Simulation summary

rhombohedral Al4C3, +2.25% uniaxial strain along [0001], other dimensions held by HSE06 -> calculated electronic band gap 2.11 eV [lab value: unstrained Al4C3 (R-3m): band gap = 2.0 eV (approximate value)]
Y2VO5 (C2/c) by r2SCAN+U -> calculated electronic band gap 1.27 eV
MgPbSe2 (P4/mmm) by RPBE -> calculated electronic band gap 0.00 eV
BeZnS2 (P3m1), +3% biaxial strain in the (0001) plane by LDA -> calculated electronic band gap 3.01 eV